Mn2CoGe (Imm2, orthorhombic), dilute-limit As incorporation / r²SCAN (remark: it replaces Ge) / heat of solution ΔH_sol at the solubility limit 0.87 eV / solute-induced volume change 1.8 Å³ per solute atom
Mn7Pd9 (I4/mmm, tetragonal), dilute-limit Cu incorporation / r²SCAN (remark: it replaces Pd) / heat of solution ΔH_sol at the solubility limit -0.21 eV / solute-induced volume change -4.0 Å³ per solute atom
AlTiN2 (P4/mmm, tetragonal), dilute-limit Si incorporation / r²SCAN (remark: it replaces Ti) / heat of solution ΔH_sol at the solubility limit 1.25 eV / solute-induced volume change -3.9 Å³ per solute atom
FeB-type TiSi (Pnma), dilute As solute / r²SCAN (remark: it replaces Si) / heat of solution ΔH_sol at the solubility limit 0.77 eV / solute-induced volume change 1.9 Å³ per solute atom
β1-Cu3Al (Fm-3m), dilute P solute / r²SCAN (remark: it replaces Al) / heat of solution ΔH_sol at the solubility limit 1.27 eV / solute-induced volume change -0.1 Å³ per solute atom
Nb3Te4 (P63/m, hexagonal), dilute-limit La incorporation / r2SCAN+rVV10 (remark: it replaces Nb) / heat of solution ΔH_sol at the solubility limit 2.56 eV / solute-induced volume change 25.0 Å³ per solute atom
Fe7C3 (Pnma, orthorhombic), dilute O-on-C substitution (O_C) / r²SCAN / heat of solution ΔH_sol at the solubility limit 1.61 eV / solute-induced volume change 4.7 Å³ per solute atom / solute magnetic moment 0.3 μB
Mo3Co2N (P4132, cubic), dilute-limit Al incorporation / r²SCAN (remark: it replaces Co) / heat of solution ΔH_sol at the solubility limit 1.04 eV / solute-induced volume change 1.9 Å³ per solute atom
CaPt2 (P63/mmc), dilute Mn solute / r²SCAN (remark: it replaces Pt) / heat of solution ΔH_sol at the solubility limit 0.10 eV / solute-induced volume change 0.5 Å³ per solute atom / solute magnetic moment 4.0 μB
TiW7 (Im-3m, cubic), dilute-limit Ga incorporation / r²SCAN (remark: it replaces W) / heat of solution ΔH_sol at the solubility limit 1.48 eV / solute-induced volume change -0.5 Å³ per solute atom
SrRh2Ge2 (I4/mmm, tetragonal), dilute-limit P incorporation / r²SCAN (remark: it replaces Ge) / heat of solution ΔH_sol at the solubility limit 0.03 eV / solute-induced volume change -2.8 Å³ per solute atom
Ir2Si (Pnma, orthorhombic), dilute-limit Ga incorporation / r²SCAN (remark: it replaces Si) / heat of solution ΔH_sol at the solubility limit -0.09 eV / solute-induced volume change 1.6 Å³ per solute atom
Ca2RhCu3 (R-3m), dilute Ba solute / r²SCAN (remark: it replaces Ca) / heat of solution ΔH_sol at the solubility limit 0.72 eV / solute-induced volume change 9.3 Å³ per solute atom
TaSiAs (P4/nmm, tetragonal), dilute B-on-Si substitution (B_Si) / r²SCAN / heat of solution ΔH_sol at the solubility limit 1.10 eV / solute-induced volume change -8.1 Å³ per solute atom
molybdenum monophosphide (P-6m2, hexagonal), dilute-limit In incorporation / r²SCAN (remark: it replaces P) / heat of solution ΔH_sol at the solubility limit 2.23 eV / solute-induced volume change 9.6 Å³ per solute atom
CaAu3Ga (Pa-3), dilute Si solute / r²SCAN (remark: it replaces Ga) / heat of solution ΔH_sol at the solubility limit 0.15 eV / solute-induced volume change -3.0 Å³ per solute atom
hexagonal Mn3Ge (P63/mmc, hexagonal), dilute-limit La incorporation / r²SCAN (remark: it replaces Mn) / heat of solution ΔH_sol at the solubility limit 4.51 eV / solute-induced volume change 39.2 Å³ per solute atom